Simulation summary

Formula	Space group	Theory	Remark	Result
Li$_{3}$CoH$_{6}$	R$\bar{3}$, no. 148	PBE	-	total magnetic moment 0.00 μB/formula unit
O1-CoO$_{2}$	P$\bar{3}$m1, no. 164	r2SCAN+U	-	magnetic moment 0.00 μB/formula unit
La2InN	Cmcm	r²SCAN	-	magnetic moment 0.00 μB per formula unit
RbYbSiS$_{4}$	P2$_{1}$2$_{1}$2$_{1}$, no. 19	r2SCAN+rVV10	-	magnetic moment 0.00 μB/formula unit
Ba$_{4}$Zr$_{3}$TiO$_{12}$	Amm2, no. 38	HSE06	-	magnetic moment 0.00 μB per formula unit
Tl2ZnBr4	P21	r2SCAN+rVV10	-	total spin moment per formula unit 0.00 μB
SrMg4Ti	P-6m2	PBE	another spin order may be lower	total magnetic moment 1.29 μB per formula unit
Ti2TaSn	Cmcm	r²SCAN	-	total magnetic moment per formula unit 0.00 μB
RbAu$_{2}$F$_{8}$	P$\bar{1}$, no. 2	r²SCAN	-	magnetic moment per formula unit 1.00 μB
Nb$_{4}$Fe$_{5}$Ge	P4/mmm, no. 123	r²SCAN	another spin order may be lower	total magnetic moment 7.82 μB per formula unit
NbZrTi$_{2}$O$_{8}$	I$\bar{4}$m2, no. 119	PBE	another spin order may be lower	net moment 0.80 μB/formula unit
Y$_{3}$Pd$_{7}$As$_{4}$	C2/m, no. 12	r²SCAN	-	magnetic moment 0.00 μB per formula unit
ErPdAs	F$\bar{4}$3m, no. 216	r²SCAN	other calculations of this phase find no net moment	net moment 2.94 μB/formula unit
CeRu2As2	I4/mmm	r²SCAN	another spin order may be lower	net moment 0.62 μB/formula unit
rutile-type RuO$_{2}$	-	r²SCAN	in its own antiferromagnetic order	net magnetic moment 0.00 μB per formula unit
Sr3Fe2SnS9	P-3m1	HSE06	another spin order may be lower	magnetic moment 9.43 μB/formula unit
LiHgPS$_{4}$	I$\bar{4}$, no. 82	optB86b-vdW	-	magnetic moment 0.00 μB/formula unit
Ca$_{7}$Zn$_{8}$PdO$_{16}$	Pmn2$_{1}$, no. 31	r2SCANh	-	total magnetic moment 0.00 μB per formula unit
Tm3NiAl3Si2	P-62m	r2SCAN+rVV10	4f moments left out	total magnetic moment per formula unit 0.00 Bohr magnetons
Hg$_{3}$TeI	C2/m, no. 12	vdW-DF-cx	-	total magnetic moment 0.00 μB per formula unit
TaV3O8	Amm2	PBEsol	another spin order may be lower	total magnetic moment per formula unit 4.00 Bohr magnetons
V$_{4}$O$_{9}$	Pnma, no. 62	r2SCAN+U	the magnetic order is undecided	total magnetic moment 2.00 μB per formula unit
Cu$_{2}$NiIn	C2/m, no. 12	r²SCAN	-	total magnetic moment per formula unit 0.00 Bohr magnetons
NiCuC4N4	Cmcm	rVV10	other calculations of this phase find no net moment	magnetic moment 1.0 μB per formula unit
FeCo$_{2}$Ni$_{5}$	Cmmm, no. 65	PBEsol	another spin order may be lower	total spin moment 9.01 μB/formula unit
CrMoO$_{3}$	R$\bar{3}$, no. 148	r2SCAN+U	-	total magnetic moment per formula unit 0.00 μB
BaCuN	C2/c, no. 15	r2SCAN+rVV10	-	magnetic moment per formula unit 0.00 μB
MgMoF$_{6}$	R$\bar{3}$, no. 148	r2SCAN+U	-	total magnetic moment 2.0 μB per formula unit
MnIn	P4/mmm, no. 123	PBEsol+SOC	other calculations of this phase find no net moment	magnetic moment per formula unit 2.76 μB
Fe36B11	Pm	r²SCAN	the magnetic order is undecided	magnetic moment per formula unit 86.66 μB
CoO6ReSr2	P2_1/c	r²SCAN	not the ground state	magnetic moment 2.0 μB per formula unit
HfFeCu2	P21	r²SCAN	the magnetic order is undecided	magnetic moment 1.85 μB/formula unit